DFT results

r²SCAN+rVV10 gives Ba3AlP3 [Cmce] (T = 600 K) a phonon frequency at which cumulative κ_lat reaches 50% of the total of 30 cm^-1 and a phonon frequency at which cumulative κ_lat reaches 90% of the total of 77 cm^-1.
DFT-r2SCAN predicts that Mg30CdZnO32 [P4/mmm] (T = 300 K) has a phonon frequency at which cumulative κ_lat reaches 50% of the total of 67 cm^-1 and a phonon frequency at which cumulative κ_lat reaches 90% of the total of 286 cm^-1.
DFT-r2SCAN gives GdLu3S6 [P2_1/m] (T = 600 K) a phonon frequency at which cumulative κ_lat reaches 50% of the total of 44 cm^-1 and a phonon frequency at which cumulative κ_lat reaches 90% of the total of 100 cm^-1.
DFT-r2SCAN gives strontium scandate [Cmcm] (T = 600 K) a phonon frequency at which cumulative κ_lat reaches 50% of the total of 90 cm^-1 and a phonon frequency at which cumulative κ_lat reaches 90% of the total of 278 cm^-1.
DFT-r2SCAN predicts that K2LiVO4 [C2/m] (T = 300 K) has a phonon frequency at which cumulative κ_lat reaches 50% of the total of 57 cm^-1 and a phonon frequency at which cumulative κ_lat reaches 90% of the total of 204 cm^-1.
DFT-r2SCAN gives phenakite-type beryllium phosphorus nitride (T = 600 K) a phonon frequency at which cumulative κ_lat reaches 50% of the total of 129 cm^-1 and a phonon frequency at which cumulative κ_lat reaches 90% of the total of 294 cm^-1.
DFT-r2SCAN predicts that AgCrHfS4 [Imma] (T = 600 K) has a phonon frequency at which cumulative κ_lat reaches 50% of the total of 37 cm^-1 and a phonon frequency at which cumulative κ_lat reaches 90% of the total of 164 cm^-1.
DFT-r2SCAN predicts that rubidium metatitanate [Cmce] (T = 300 K) has a phonon frequency at which cumulative κ_lat reaches 50% of the total of 44 cm^-1 and a phonon frequency at which cumulative κ_lat reaches 90% of the total of 325 cm^-1.
r²SCAN+U predicts that spinel MnRh2O4 (T = 600 K) has a phonon frequency at which cumulative κ_lat reaches 50% of the total of 81 cm^-1 and a phonon frequency at which cumulative κ_lat reaches 90% of the total of 214 cm^-1.
DFT-r2SCAN predicts that LaPtSbO6 [P312] (T = 600 K) has a phonon frequency at which cumulative κ_lat reaches 50% of the total of 66 cm^-1 and a phonon frequency at which cumulative κ_lat reaches 90% of the total of 172 cm^-1.
r²SCAN+rVV10 gives BaSrAg2P2 [P-3m1] (at 600 K) a phonon frequency at which cumulative κ_lat reaches 50% of the total of 55 cm^-1 and a phonon frequency at which cumulative κ_lat reaches 90% of the total of 112 cm^-1.
r²SCAN+U predicts that Ba2NiUO6 [Fm-3m] (T = 600 K) has a phonon frequency at which cumulative κ_lat reaches 50% of the total of 72 cm^-1 and a phonon frequency at which cumulative κ_lat reaches 90% of the total of 315 cm^-1.
DFT-r2SCAN predicts that fergusonite holmium niobate (T = 300 K) has a phonon frequency at which cumulative κ_lat reaches 50% of the total of 69 cm^-1 and a phonon frequency at which cumulative κ_lat reaches 90% of the total of 296 cm^-1.
DFT-r2SCAN predicts that tantalum oxynitride [C2/m] (T = 600 K) has a phonon frequency at which cumulative κ_lat reaches 50% of the total of 60 cm^-1 and a phonon frequency at which cumulative κ_lat reaches 90% of the total of 313 cm^-1.
r²SCAN+rVV10 gives AgP15 [P-1] (T = 300 K) a phonon frequency at which cumulative κ_lat reaches 50% of the total of 132 cm^-1 and a phonon frequency at which cumulative κ_lat reaches 90% of the total of 227 cm^-1.
r²SCAN+rVV10 gives SrCaP2 [P-62m] (T = 600 K) a phonon frequency at which cumulative κ_lat reaches 50% of the total of 62 cm^-1 and a phonon frequency at which cumulative κ_lat reaches 90% of the total of 163 cm^-1.